Calculated properties

At the r2SCAN+rVV10 level, trigonal MgTmNaCl6 (P-31c) shows a conduction-band effective mass parallel to the ab plane of 1.8 mₑ and an electron effective mass m_e* along the c direction of 18 mₑ.
At the r2SCAN+rVV10 level, orthorhombic BiAu2K4Sb (Amm2) shows an electron mass parallel to the a-axis of 0.17 mₑ, a m_e* along b of 0.66 mₑ and an electron effective mass m_e* along the c direction of 0.81 mₑ.
At the r2SCAN+U level, 6H-B phase of NiBa3Sb2O9 shows a conduction-band effective mass parallel to the ab plane of 0.30 mₑ and an electron effective mass m_e* along the c direction of 0.54 mₑ.
At the r2SCAN+U level, triclinic Co2HAsO6 (P1) shows an electron effective mass along an axis tilted 17 degrees from [11−1] of 16 mₑ and an electron effective mass along an axis tilted 26 degrees from [101] of 23 mₑ.
At the DFT-r2SCAN level, monoclinic Mo3ZrNa2O12 (C2/c) shows an electron effective mass m_e* along the c direction of 2.2 mₑ, a m_e* (⊥ bc) of 9.3 mₑ and a m_e* along b of 20 mₑ.
At the r2SCAN+rVV10 level, Na3BaSr2Sb3 (Amm2) shows an electron mass parallel to the a-axis of 0.15 mₑ, an electron effective mass m_e* along the c direction of 0.93 mₑ and a m_e* along b of 1.2 mₑ.
According to r2SCAN+rVV10, monoclinic MgHTe (C2/m) has a m_e* along b of 0.32 mₑ, an electron mass parallel to the a-axis of 0.33 mₑ and an electron effective mass m_e* along the c direction of 8.3 mₑ.
At the DFT-r2SCAN level, monoclinic Zr3Ba2O8 (C2/m) shows a m_e* at 10° from c of 1.0 mₑ, a m_e* along b of 1.9 mₑ and an electron effective mass m* along a direction tilted 10° from the reciprocal axis a* of 2.8 mₑ.